{"compound": "cubic CsAsN2", "space_group": "Fd-3m", "method": "PET-OMat-S (machine-learned potential)", "remark": "without LO-TO splitting", "ω_max(Γ) [cm-1]": 994}
{"compound": "HgSnAs2", "space_group": "I-42d", "method": "LDA", "remark": "without LO-TO splitting", "ω_max(Γ) [cm-1]": 225}
{"compound": "xifengite (Fe5Si3)", "method": "r2SCAN", "remark": "has imaginary modes; without LO-TO splitting", "ω_max(Γ) [cm-1]": 476}
{"compound": "monoclinic MoW3O12", "space_group": "Pm", "method": "PBEsol", "remark": "without LO-TO splitting", "ω_max(Γ) [cm-1]": 1031}